First-principles data

| crystal | space group | functional | CIELAB lightness L* | CIELAB a* (+ red, − green) | CIELAB b* (+ yellow, − blue) | C* value in CIELAB color space |
|---|---|---|---|---|---|---|
| Ti<sub>6</sub>ZnGa<sub>2</sub> | C2/m | r2SCAN | 80 | -2 | 2 | 3 |